Calculated properties

According to r²SCAN+rVV10 with HSE06 band edges, Pm-3m SrMg(110) on Pmc21 ScAlN2(010) [wurtzite (10-10)] (remark: this method failed a lab check: a barrier's change between two metals on one substrate) has a φBn of 1.25 eV and a φBp of 2.96 eV.
At the hybrid DFT (HSE06) level, Mg5ZnO6 (P-4m2) shows a computed direct band gap of 4.064 eV.
According to DFT (r2SCAN), Ga2Ni9Co (#123) has an orbital-resolved DOS at EF for Co 3d (eV⁻¹ per Co atom) of 0.99, an orbital-resolved DOS at EF for Ni 3d (eV⁻¹ per Ni atom) of 0.60, an orbital-resolved DOS at EF for Ga 4s (eV⁻¹ per Ga atom) of 0.056 and an orbital-resolved DOS at EF for Ga 4p (eV⁻¹ per Ga atom) of 0.14.
According to MS0, a neutral Bi-on-Se antisite (Bi_Se) in Bi2Se3 (#167) (Se-rich case, periodic cell with 30 atoms) (remark: doubtful: it includes the strain energy of another functional's geometry) has a defect formation energy of 2.48 eV.